Calculated properties

Compound & Symmetry & Case & Method & Remark & E_form [eV] \\
\hline
NiBiSe & No. 198 & neutral Bi_Ni, vs. pure elements, 24 atoms/cell & DFT-PBEsol & - & 2.33 \\
gadolinium aluminate (GdAlO3) & No. 74 & neutral V_O (5-fold site), vs. pure elements, 40 atoms/cell & DFT-r2SCAN & - & 6.90 \\
marcasite-type ruthenium ditelluride & No. 58 & neutral V_Te, μ_Te at the Te-rich limit & DFT-r2SCAN & - & 3.57 \\
shandite-type Ni3Sn2S2 & No. 166 & neutral V_Ni, μ_Ni at the Ni-rich limit & DFT-r2SCAN & - & 0.45 \\
Ti2CuAl3 & No. 156 & neutral V_Al (site 2 of 3), vs. pure elements, 24 atoms/cell & DFT-r2SCAN & - & 1.30 \\
HgCd2SeS2 & No. 36 & neutral V_Cd, μ_Cd at the Cd-rich limit & r2SCAN+rVV10 & - & 3.56 \\
Ag2SiTe3 & P21/c & neutral Si interstitial, 24-atom cell, from the pure elements & DFT-HSE06 & doubtful: it includes the strain energy of another functional's geometry & 2.15 \\
anti-rutile dititanium nitride & - & neutral V_N, μ_N at the N-rich limit & DFT-r2SCAN & - & 4.60 \\
Ag2CdGeSe4 & I-4 & neutral Se vacancy, Se-rich & r2SCAN+rVV10 & - & 1.88 \\
Pt2BiSe3 & No. 166 & neutral V_Bi, vs. pure elements, 48 atoms/cell & rVV10 & - & 0.29 \\
Au4Cu & I4/mmm & neutral Au vacancy (next to 8 Au and 4 Cu), 25-atom cell, Au-rich & DFT-HSE06 & doubtful: it includes the strain energy of another functional's geometry & 0.89 \\
Sc2ZrNiCu2Al3 & No. 38 & neutral C_i, vs. pure elements, 36 atoms/cell & MACE-MPA-0 (machine-learned potential) & - & 0.49 \\
In7P4Sb3 & No. 1 & neutral In_P (site 3 of 4), vs. pure elements, 28 atoms/cell & PET-MAD-S 1.6 (machine-learned potential) & - & 2.04 \\
CaAg2Cu9 & No. 12 & neutral V_Ag, vs. pure elements, 36 atoms/cell & DFT-r2SCAN & - & 1.40 \\
CaTi2IrO8 & Cmmm & neutral O interstitial, 24-atom cell, from the pure elements & LAK & doubtful: it includes the strain energy of another functional's geometry & 1.17 \\
Ba2PdAg3Sb4 & No. 115 & neutral V_Ba, vs. pure elements, 30 atoms/cell & DFT-r2SCAN & - & 4.11 \\
CrPt5P & No. 123 & neutral V_Cr, vs. pure elements, 28 atoms/cell & DFT-r2SCAN & - & 1.93 \\
NbFeNiGa & No. 216 & neutral Nb_Fe, vs. pure elements, 32 atoms/cell & DFT-PBEsol & doubtful & 1.63 \\
Ba2Al4Si3Ge & No. 115 & neutral V_Al (site 1 of 3), vs. pure elements, 30 atoms/cell & optB88-vdW & doubtful: it includes the strain energy of another functional's geometry & -0.18 \\
SnGe5 & No. 156 & neutral Sn_Ge (site 5 of 10), 48-atom host supercell, Sn-rich regime & DFT-r2SCAN & - & 0.21 \\
Ni4CuIn & No. 216 & neutral V_In, vs. pure elements, 24 atoms/cell & DFT-r2SCAN & not the ground state; doubtful & 2.88 \\
LaScNi10 & No. 47 & neutral V_Ni (site 2 of 5), vs. pure elements, 24 atoms/cell & DFT-r2SCAN & - & 1.54 \\
nickel pyrovanadate (Ni2V2O7) & No. 14 & neutral v_O, 4e (0.32, 0.63, 0.65), O-rich environment & r2SCAN+U & - & 3.40 \\
IrNiCu2Al4 & No. 35 & neutral V_Ir, vs. pure elements, 32 atoms/cell & DFT-r2SCAN & - & 3.11 \\
Cd2Zn3S3Se2 & No. 8 & neutral V_S (next to 1 Cd and 3 Zn), vs. pure elements, 30 atoms/cell & PET-OMat-S (machine-learned potential) & - & 2.92 \\
Ti2NbIn & No. 123 & neutral In_Nb, vs. pure elements, 32 atoms/cell & DFT-PBEsol & - & -0.17 \\
TiSn2PtSe8 & P3m1 & neutral O interstitial, 36-atom cell, from the pure elements & BEEF-vdW & doubtful: it includes the strain energy of another functional's geometry & -0.33 \\
NaAsS2 & No. 9 & neutral V_Na, vs. pure elements, 32 atoms/cell & DFT-r2SCAN & - & 3.81 \\
ScPtGa & P-6m2 & neutral Ga-on-Pt antisite, 36-atom cell, from the pure elements & DFT-r2SCAN & - & 0.80 \\
WMo3S4Te4 & Cm & neutral S vacancy (site 2 of 4), 24-atom cell, from the pure elements & DFT-HSE06 & doubtful: it includes the strain energy of another functional's geometry & 3.43 \\
Zr6SnBi2 & P31m & neutral Zr vacancy (4-fold site), 27-atom cell, from the pure elements & DFT-HSE06 & doubtful: it includes the strain energy of another functional's geometry & 1.15 \\
MgZn4S3Te2 & No. 8 & neutral V_Te (next to 3 Mg and 1 Zn), vs. pure elements, 30 atoms/cell & PET-OMat-S (machine-learned potential) & - & 1.84 \\